Calculated properties

Q: What does PBEsol+DMFT give for orthorhombic Mn<sub>3</sub>AgAl<sub>4</sub> (Pmmm) (constrained to the Mn<sub>3</sub>CuAl<sub>4</sub> lattice)?
A: The coefficient of the T-linear term in the electronic heat capacity is 83.76 mJ/(mol K²).

Task: estimate the r2SCAN, quasi-harmonic to first order, at constant pressure, with the electrons' part, if any result for niobium tin carbide MAX phase (Nb2SnC) (P6<sub>3</sub>/mmc).
Answer: heat capacity at constant pressure at 300 K (r2SCAN) 87.2 J/(mol K)

Q: What does r2SCAN+DMFT at 600 K with a fixed double counting give for orthorhombic FeGaAl (Pmmm)?
A: The magnetic-ion PDOS normalized to the total DOS at the poorer DMFT gap edge (0 when the gap is absent or determined by a wide band) is 0.00 % and the electronic heat capacity coefficient by DMFT is 12.87 mJ/(mol K²).

Task: estimate the DFT-r2SCAN result for cubic Mn<sub>3</sub>Co<sub>20</sub>B<sub>6</sub> (Fm-3m).
Answer: S<sub>vib</sub> at 50 K 29 J/(mol K), S<sub>vib</sub> at 100 K 154 J/(mol K), S<sub>vib</sub> at 200 K 441 J/(mol K), S<sub>vib</sub> at 298 K 670 J/(mol K), S<sub>vib</sub> at 600 K 1131 J/(mol K) and S<sub>vib</sub> at 1000 K 1491 J/(mol K)

Q: What does DFT-r2SCAN give for tetragonal Sc<sub>6</sub>Ga<sub>2</sub>CO (P4/mmm)?
A: The formation energy relative to the convex hull is 23 meV atom⁻¹, the cohesive energy is 5.26 eV atom⁻¹, the DOS at the Fermi level is 0.52 per eV per atom, the γ<sub>bare</sub> is 12.2 mJ/(mol K²) and the ρ<sub>calc</sub> is 4.25 g cm⁻³.

Task: estimate the r2SCAN+rVV10 result for monoclinic Cr<sub>2</sub>VTe<sub>6</sub> (C2/m).
Answer: formation energy relative to the convex hull 50 meV atom⁻¹, cohesive energy 3.44 eV atom⁻¹, DOS at the Fermi level 0.37 per eV per atom, γ<sub>bare</sub> 7.92 mJ/(mol K²), ρ<sub>calc</sub> 6.53 g cm⁻³ and formation energy with SOC -0.388 eV atom⁻¹

Q: What does PBEsol+DMFT give for tetragonal TiNbCN (P4/mmm) (constrained to the ZrNbCN lattice)?
A: The coefficient of the T-linear term in the electronic heat capacity is 5.040 mJ/(mol K²).

Task: estimate the DFT-r2SCAN result for Y5PtAu4 (P4/mmm).
Answer: formation energy relative to the convex hull 52 meV atom⁻¹, cohesive energy 4.98 eV atom⁻¹, DOS at the Fermi level 0.54 per eV per atom, γ<sub>bare</sub> 12.7 mJ/(mol K²), ρ<sub>calc</sub> 10.46 g cm⁻³ and formation energy with SOC -1.004 eV atom⁻¹

Task: estimate the DFT-r2SCAN result for Heusler Pd2TiAl (Fm-3m).
Answer: formation energy relative to the convex hull 0.0 meV atom⁻¹, cohesive energy 4.89 eV atom⁻¹, DOS at the Fermi level 0.82 per eV per atom, γ<sub>bare</sub> 7.68 mJ/(mol K²) and ρ<sub>calc</sub> 7.98 g cm⁻³

Q: What does DFT-r2SCAN give for tetragonal Ti<sub>2</sub>Ir<sub>6</sub>B (P4/mmm)?
A: The formation energy relative to the convex hull is 103 meV atom⁻¹, the cohesive energy is 7.14 eV atom⁻¹, the DOS at the Fermi level is 0.33 per eV per atom, the γ<sub>bare</sub> is 7.11 mJ/(mol K²), the ρ<sub>calc</sub> is 16.83 g cm⁻³ and the formation energy with SOC is -0.641 eV atom⁻¹.

Task: estimate the DFT-PBEsol result for SbInSe2 (R-3m).
Answer: lowest zone-center optical phonon frequency (negative if imaginary) 59.60 cm-1, α<sub>V</sub>/3 (300 K) 19.78 ppm/K, Gruneisen gamma at 300 K 1.744, Cp (300 K) 101.00 J/(mol K) and absolute entropy at 298.15 K 187.80 J/(mol K)

Task: estimate the DFT-r2SCAN result for orthorhombic Y<sub>2</sub>Cu<sub>5</sub>Zn<sub>5</sub> (Pmmm).
Answer: formation energy relative to the convex hull 42 meV atom⁻¹, cohesive energy 3.20 eV atom⁻¹, DOS at the Fermi level 0.49 per eV per atom, γ<sub>bare</sub> 13.8 mJ/(mol K²) and ρ<sub>calc</sub> 7.33 g cm⁻³